Simulation summary

Q: What does G₀W₀@r²SCAN, with spin-orbit coupling where it matters, averaged at 300 K, over all directions give for AgGaTe2 (I-42d)?
A: The G₀W₀ mean hole effective mass m_h* is 0.355 m₀.

Q: What does r2SCAN meta-GGA give for tetragonal NbNi14W (P4/mmm)?
A: The ΔE_f is -0.05 eV atom⁻¹.

Task: estimate the r2SCAN meta-GGA result for hexagonal DySn6V6 (P6/mmm).
Answer: single-crystal elastic constant C11 253 GPa, single-crystal elastic constant C12 74.7 GPa, single-crystal elastic constant C13 59.9 GPa, single-crystal elastic constant C33 269 GPa and single-crystal elastic constant C44 80.6 GPa

Task: estimate the r2SCAN meta-GGA result for amorphous Mo77Co23 (remark: a learned potential made the glass; some cells are partly ordered).
Answer: volumetric mass density 9.83 g cm⁻³

Q: What does r²SCAN+rVV10 with HSE06 band edges give for I4/mmm In(101) on P63/mmc Al5C3N(0001) (remark: this method failed a lab check: a barrier's change between two metals on one substrate)?
A: The Schottky barrier Φ_n is 0.455 eV and the Schottky barrier Φ_p is 1.85 eV.

Q: What does r2SCAN meta-GGA give for cubic Fe4PdV (F-43m)?
A: The bare conduction-electron plasma energy E_p is 3.74 eV, the ħω of the lowest plasmon is 9.26 eV, the plasmonic quality factor −ε_1/ε_2 at 633 nm is 0.01, the absorptance averaged over the solar spectrum in the opaque limit is 37 %, the visible transmittance T_vis at a film thickness of 10 nm is 18 % and the average interband ε₂ between 800 and 2500 nm is 53.

Task: estimate the r2SCAN meta-GGA result for Zr2InSb3 (P-4m2).
Answer: imaginary part of the dielectric constant due to interband transitions at 3 eV 24 and imaginary part of the dielectric constant due to interband transitions at 5 eV 13

Q: What does r2SCAN meta-GGA give for alpha-AlLiO6Si2?
A: The nearest-neighbour Si–O distance is 1.59 Å, the nearest-neighbour Al–O distance is 1.82 Å and the nearest-neighbour Li–O distance is 2.08 Å.

Task: estimate the r²SCAN+rVV10 result for Sr3InAs3 (Pnma).
Answer: atomic volume 29.2 Å³/atom

Task: estimate the r2SCAN meta-GGA result for orthorhombic AgS3Ta (Cmcm) (at T = 300 K).
Answer: intragrain lattice thermal conductivity along a for a grain size of 100 nm 4.8 W/(m K), κ_L ∥ b (within one 100 nm grain) 0.76 W/(m K) and lattice thermal conductivity κ_L of an individual 100 nm crystallite along the c axis 5.1 W/(m K)

Q: What does HSE06 hybrid DFT give for a neutral iridium vacancy in L12 Ir3Sc (32-atom supercell, Sc-rich conditions) (remark: doubtful: it includes the strain energy of another functional's geometry)?
A: The energy of formation is 1.49 eV.

Q: What does r²SCAN+rVV10 give for HfRu(111)/CrB4(101)?
A: The work of separation is 4.00 J/m2, the closest atomic contact across the interface is 2.01 Å and the contact potential is -1.13 eV.

Q: What does HSE06 hybrid DFT give for K3MnCl5 (I4/mcm) (no spin)?
A: The calculated band gap is 0.00 eV.

Task: estimate the HSE06 hybrid DFT result for NaMgCoH6 (F-43m).
Answer: calculated direct band gap 4.66 eV and calculated E_gap with SO coupling 4.41 eV

Task: estimate the mBEEF result for rhombohedral AgBaGaMg (R3m).
Answer: average DOS within approximately ±0.4 eV of the Fermi level 0.582 states/eV per atom

Task: estimate the r2SCAN meta-GGA result for hexagonal Ga2TiZr6 (P-62m).
Answer: (ρλ)_max (worst transport axis) 19.4 ×10⁻¹⁶ Ω m²